First-principles data

| Compound | Space group | Theory | Result |
|---|---|---|---|
| Sc(H2PO4)3 | R3c | r²SCAN shifted to the HSE06 gap | refractive index at 589 nm (across c) 1.51; refractive index at 589 nm (along c) 1.55 |
| FeW3(PO4)6 | P1 | r²SCAN+U shifted to the HSE06 gap | refractive index at 589 nm (at 59° from a) 1.74; refractive index at 589 nm (at 26° from c) 1.82; refractive index at 589 nm (at 23° from b) 1.98 |